Calculated properties

Calculations on Zr3Fe (C2/m) with r²SCAN yield an elastic constant C46 of -0.4 GPa.
With r2SCAN+rVV10 with HSE06 band edges, we obtain for a Fm3̄m GdSb(100) contact on Fm3̄m MgSe(100) (remark: this method failed a lab check: a barrier's change between two metals on one substrate; 4f levels left out) an electron injection barrier of 0.90 eV and a hole injection barrier of 1.64 eV.
With r2SCAN+rVV10, we obtain for EuV₂O₂F₈ (P1̄, triclinic) a charge-current spin polarization P_j of 100 %.
With r²SCAN, we obtain for YZr₉O₂₀ (P1, triclinic) a net magnetic moment μ of 0.03 Bohr magnetons per atom.